{"formula": "LaPd2In", "sg": "P63/mmc, #194", "xc": "DFT (r2SCAN)", "electrical resistivity along the a axis at 300 K [uOhm cm]": 16, "ρ (I ∥ c) at 300 K [uOhm cm]": 41}
{"formula": "Co2FeSi", "sg": "P4/mmm, #123", "xc": "DFT (PBEsol)", "electrical resistivity along the a axis at 300 K [uOhm cm]": 12, "ρ (I ∥ c) at 300 K [uOhm cm]": 17}
{"formula": "LaPdAg", "sg": "Pnma, #62", "xc": "DFT (r2SCAN)", "electrical resistivity along the a axis at 300 K [uOhm cm]": 29, "resistivity ρ_b at T = 300 K [uOhm cm]": 23, "ρ (I ∥ c) at 300 K [uOhm cm]": 39}
{"formula": "Ca2LaRh", "sg": "Cmcm, #63", "xc": "DFT (r2SCAN)", "electrical resistivity along the a axis at 300 K [uOhm cm]": 57, "resistivity ρ_b at T = 300 K [uOhm cm]": 57, "ρ (I ∥ c) at 300 K [uOhm cm]": 77}
{"formula": "TbPtIn", "sg": "P-62m, #189", "xc": "DFT (r2SCAN)", "electrical resistivity along the a axis at 300 K [uOhm cm]": 76, "ρ (I ∥ c) at 300 K [uOhm cm]": 29}
{"formula": "HfZr2C3", "sg": "P-3m1, #164", "xc": "PBEsol + SOC", "electrical resistivity along the a axis at 300 K [uOhm cm]": 15, "ρ (I ∥ c) at 300 K [uOhm cm]": 15}
{"formula": "CaGa2", "sg": "P63/mmc, #194", "xc": "DFT (r2SCAN)", "electrical resistivity along the a axis at 300 K [uOhm cm]": 26, "ρ (I ∥ c) at 300 K [uOhm cm]": 55}
{"formula": "Y3ZrN4", "sg": "Cmmm, #65", "xc": "DFT (r2SCAN)", "electrical resistivity along the a axis at 300 K [uOhm cm]": 16, "resistivity ρ_b at T = 300 K [uOhm cm]": 17, "ρ (I ∥ c) at 300 K [uOhm cm]": 17}